Calculated properties

[r2SCAN+rVV10] rhombohedral Bi(01-15) deposited on tetragonal Pb2ZrTiO6(110) [perovskite (100)]: shortest distance across = 3.08 Å, interface dipole = 0.01 eV
[r2SCAN meta-GGA] CaZrO3 (R3c): mean Bader charge (Ca) = 1.59 e, mean Bader charge (Zr) = 2.65 e, mean Bader charge (O) = -1.41 e
[HSE06 hybrid DFT] cubic diamond (C), Mg at an interstitial site (Mg_i) (remark: further charges may be stable): transition level above valence band (+2/+1) = 2.31 eV, transition level below conduction band (+2/+1) = 2.99 eV, transition level above valence band (+1/0) = 3.03 eV, transition level below conduction band (+1/0) = 2.27 eV
[r2SCAN+rVV10] Ag(001) on OsO2(110) (rutile structure): work of separation = 1.45 J/m², work of adhesion (at most twice the metal's surface energy) = 1.45 J/m², contact angle = 83 degrees, spacing = 1.68 Å
[r2SCAN + SOC] Ag2GeTe3 (Cmc21), electrons (remark: The undoped crystal's own electrons and holes change the coefficient by 10 μV/K or more up to 10¹⁹ per cm³ at 600 K and up to 10²⁰ at 900 K, and the second set's often at heavier doping and lower temperature too. Those values hang on the gap, and on giving electrons and holes the same relaxation time. r2SCAN usually makes a gap too narrow. HSE06 gives these bands a gap of 0.44 eV): Seebeck coefficient at 600 K (doping 1e+18 per cm³) = -88 μV/K, Seebeck coefficient at 600 K (doping 1e+19 per cm³) = -217 μV/K, Seebeck coefficient at 600 K (doping 1e+20 per cm³) = -196 μV/K, Seebeck coefficient at 600 K (doping 1e+21 per cm³) = -79 μV/K
[r2SCAN meta-GGA] Zr6Ga2B (P-62m): absorption of a small sphere in water (400 to 700 nm) = 16 μm²/μm³, absorption of a small sphere in water (700 to 1350 nm) = 4.5 μm²/μm³
[r2SCAN + SOC] BaAs2O6 (C2/c), holes in the valence band: Seebeck coefficient at 600 K (doping 1e+18 per cm³) = 732 μV/K, Seebeck coefficient at 600 K (doping 1e+19 per cm³) = 534 μV/K, Seebeck coefficient at 600 K (doping 1e+20 per cm³) = 336 μV/K, Seebeck coefficient at 600 K (doping 1e+21 per cm³) = 141 μV/K
[r2SCAN meta-GGA] Au4InSn2Sb (I4/mmm): bulk modulus = 83 GPa
[r2SCAN meta-GGA] Mg10Ag3Ga3 (P-62m) (remark: metallic, and in good metals electrons carry most of the heat): bulk over shear modulus = 1.62, longitudinal sound speed = 4.81 km/s, transverse sound speed = 2.80 km/s, mean sound speed = 3.10 km/s, Debye temperature = 341 K, minimum lattice thermal conductivity = 0.79 W/(m K)
[r2SCAN+U] NiGa(BO3)2 (P-1): rms displacement at 298 K (Ni, a) = 0.050 Å, rms displacement at 298 K (Ni, b) = 0.052 Å, rms displacement at 298 K (Ni, c) = 0.056 Å, rms displacement at 298 K (Ga, a) = 0.057 Å, rms displacement at 298 K (Ga, b) = 0.060 Å, rms displacement at 298 K (Ga, c) = 0.066 Å
[DFT (PBEsol)] Zr3ZnAl2 (P4/mmm): lowest optical phonon at the zone centre (negative if imaginary) = 99.65 cm⁻¹, resistivity from phonons at 300 K (in the basal plane) = 26.36 μΩ cm, resistivity from phonons at 300 K (along c) = 65.88 μΩ cm, electron-phonon coupling constant λ = 0.658, electrons' mean free path at 300 K = 3.579 nm
[r2SCAN meta-GGA] AlTi4Si2N8 (P63mc): share of sunlight that a flat surface absorbs = 48 %, transmittance of daylight through a film 200 nm thick = 12 %, reflectance at 555 nm = 7 %
[r2SCAN+rVV10] Ga4BiAs3 (Amm2): volume = 24.6 Å³/atom
[r2SCAN meta-GGA] MgGaF5 (P212121) (remark: without LO-TO splitting): top optical phonon = 640 cm-1
[r2SCAN meta-GGA] Hf2V3Co (R-3m), under 5 GPa: change in volume = -2.667 %
[r2SCAN+rVV10] HgZnSeS (R3m): field gradient Vzz (S) = -0.53 ×10²¹ V/m², field gradient's asymmetry (S) = 0.00, quadrupole coupling size (S) = 0.882 MHz, highest NQR line (S) = 0.441 MHz